Simulation summary

formula	space group	method	result
Ni (nickel)	-	ADP (force field)	cell volume V (4 atoms) 43.61 Å³
CrVO4-type gallium orthophosphate	-	DFT (r2SCAN)	cell volume V (24 atoms) 247.2 Å³; volume per atom 10.30 Å³
In4Ni4BiSb3	P-43m	DFT (PBEsol)	cell volume V 241.7 Å³; number of atoms in the cell 12
Ti2MnPt2CuAl2	P-4m2	DFT (PBEsol)	cell volume V 110.2 Å³; number of formula units Z 1; volume per atom 13.77 Å³
Ba₂CdGa₂O₆	C2/m, monoclinic	HISS	cell volume V (Z = 2) 351.8 Å³; volume per atom 15.99 Å³
NiAgIn	P3m1, trigonal	DFT (PBEsol)	cell volume V (12 atoms) 190.7 Å³
AsSeF	P2₁/m, monoclinic	HSE06+D3(BJ)	cell volume V 123.2 Å³; number of formula units Z 2; volume per atom 20.53 Å³
ordered K₀.₅Rb₀.₅AlGeO₄	P3, trigonal	DFT (PBE)	cell volume V 228.5 Å³; number of atoms in the cell 14